[MS2] MgSe₂Zn (No. 115) (remark: doubtful: it includes the strain energy of another functional's geometry): energy of mixing ΔE_mix (reference states: ZnSe and MgSe, both in space group F4̄3m) = 13.90 meV per atom